formula; space group; theory; density of states at the Fermi energy [per eV per atom]
Cu3 O12 Ru4; Im-3; r2SCAN+U; 0.25
Ca1 O6 Pt1 Rh1; P-31c; DFT (r2SCAN); 0.12